- Ca3Pd2Si2 in Pbcm: DFT-r2SCAN partial DOS of Ca 3d states at EF per eV and Ca atom 0.21, partial DOS of Pd 4d states at EF per eV and Pd atom 0.18, partial DOS of Si 3p states at EF per eV and Si atom 0.42
- pyrochlore Cu2Hg2SF6: DFT-r2SCAN partial DOS of Cu 3d states at EF per eV and Cu atom 1.24, partial DOS of Hg 5d states at EF per eV and Hg atom 0.002, partial DOS of S 3p states at EF per eV and S atom 0.008, partial DOS of F 2p states at EF per eV and F atom 0.094
- Co1 Ge2 Mg2 Ru1 in No. 72: DFT-r2SCAN partial DOS of Co 3d states at EF per eV and Co atom 0.55, partial DOS of Ru 4d states at EF per eV and Ru atom 0.39, partial DOS of Ge 4s states at EF per eV and Ge atom 0.013, partial DOS of Ge 4p states at EF per eV and Ge atom 0.28
- Ga3 Ru1 Sc3 Si2 in No. 189: DFT-r2SCAN partial DOS of Sc 3d states at EF per eV and Sc atom 0.37, partial DOS of Ru 4d states at EF per eV and Ru atom 0.27, partial DOS of Ga 4s states at EF per eV and Ga atom 0.019, partial DOS of Ga 4p states at EF per eV and Ga atom 0.11, partial DOS of Si 3p states at EF per eV and Si atom 0.099